1T-titanium ditelluride by vdW-DF3-opt2 → net magnetic moment 0.00 μB/formula unit
Sr11Mg2Si10 (C2/m) by r²SCAN → total magnetic moment 0.89 μB per formula unit
LaYbAs (I4/mmm) by r2SCAN+rVV10 → net moment 0.00 μB/formula unit
Mg2NbN3 (P21/c) by r²SCAN → net magnetic moment per f.u. 0.00 μ_B
Ba7B4S13 (C2/c) by r2SCAN+rVV10 → magnetic moment per formula unit 0.00 μB
NaGeSbO5 (C2/c) by r²SCAN → net magnetic moment per f.u. 0.00 μ_B
SrCaB12O8N8 (Pc) by HSE06 → magnetic moment 0.00 μB per formula unit
Zr7ReN8 (Fm-3m) by PBEsol → net magnetisation 0.00 μB per formula unit
SrPdRhO6 (P312) by r²SCAN → net magnetic moment 0.00 μB per formula unit
Ba4WO7 (P21) by B3LYP → net magnetic moment 0.00 μB/formula unit
PbSc4S3 (I4/mmm) by r2SCAN+rVV10 → total spin moment 0.00 μB per formula unit
Ti2NSe (P63/mmc) by PBE → magnetic moment 0.00 μB/formula unit
Zr3Os3GeP2 (P-62m) by r²SCAN → total spin moment 0.00 μB per formula unit
KLaSn3Se5 (R3m) by r²SCAN → total spin moment per formula unit 0.00 μB
Sc3GaO6 (Cmc21) by r²SCAN → total spin moment 0.00 μB per formula unit
LiMoAsS (R3m) by r2SCAN+rVV10 → magnetic moment per formula unit 0.00 μB
Y3Zr2N4 (C2/m) by r²SCAN → magnetic moment per formula unit 0.00 μB
Bi4WO8Te (Pnc2) by r²SCAN → net magnetic moment 0.00 μB per formula unit
Li8La2Mg9 (R-3m) by r²SCAN → magnetic moment per formula unit 0.00 μB
MnTiO4 (Pmn21) by r²SCAN → net magnetic moment per f.u. 0.00 μ_B
Sn2C (P-3m1) by r²SCAN (remark: the magnetic order is undecided) → net magnetic moment 0.07 μB per formula unit
Ni4PdGaAs (P4/mmm) by r²SCAN → magnetic moment 0.00 μB/formula unit
Li2MgHf6Zr3N12 (P-3m1) by r²SCAN → net moment per formula unit 0.00 μB
NbO(SeO3)F (P212121) by r2SCAN+rVV10 → net magnetisation 0.00 μB per formula unit